Q: What does r2SCAN with HSE06 band edges give for arsenic substituting for silicon (AsSi) in coesite (SiO2) in C2/c (8f (0.22, 0.41, 0.46), growth conditions giving the lowest defect formation energy)?
A: The formation energy with Fermi level in mid gap is 1.75 eV.

Task: estimate the BEEF-vdW result for orthorhombic Rh1 V1 in Cmmm.
Answer: density of states within about 0.2 eV of the Fermi level 0.759 states/eV per atom and mean Fermi velocity 2.766 10⁵ m/s

Task: estimate the r2SCAN+rVV10 with HSE06 band edges result for P-3m1 TiS2(0001) on I41/amd ZrSiO4(100).
Answer: valence offset (film less substrate) 2.58 eV and conduction offset (film less substrate) -3.29 eV

Task: estimate the r2SCAN+rVV10 result for rhombohedral ordered Cs0.625Rb0.375Br in R-3m.
Answer: distance to the next valence band 0.00 eV

Q: What does r2SCAN meta-GGA give for YTi30C31 in R-3?
A: The volume is 10 Å³/atom.

Task: estimate the r2SCAN meta-GGA result for tetragonal Ir2 Rh1 Ti3 in P4/mmm.
Answer: mean Bader charge (Ti) 1.50 e, mean Bader charge (Rh) -1.38 e and mean Bader charge (Ir) -1.57 e

Q: What does DFT (PBEsol) give for PtAgCuAl3 in Pmm2?
A: The phonon-limited resistivity at 300 K is 10 μΩ cm.

Q: What does r2SCAN+D3(BJ) give for tetragonal Ga1 In1 Li2 Se4 in I-4 (uniaxial [001] strain of +3%)?
A: The lowest optical phonon at the zone centre (negative if imaginary) is 67.59 cm⁻¹, the mean electronic relative permittivity is 5.409, the long-wavelength refractive index (mean over directions) is 2.326 and the birefringence (extraordinary less ordinary index) is 0.098.

Q: What does r2SCAN+rVV10 give for MnRu2Se5 in C2/m (remark: the magnetic order is undecided)?
A: The largest atomic moment is 3.23 μB, the magnetisation is 0.22 T, the size of the spin polarisation at Fermi level is 84 % and the lead of parallel spins over the best other order is 3 meV per magnetic atom.

Q: What does r2SCAN meta-GGA give for tetragonal Ba2 Ge3 Mg1 Pd4 in P-4m2?
A: The states at the Fermi level is 0.58 per eV per atom.

Q: What does rSCAN give for cubic Ag1 F6 Ti1 in Fm-3m (remark: doubtful: it includes the strain energy of another functional's geometry)?
A: The formation energy is -2.7 eV/atom.

Task: estimate the r2SCAN+rVV10 result for monoclinic Br2 La4 P1 Si1 in P2/m.
Answer: volume 29 Å³/atom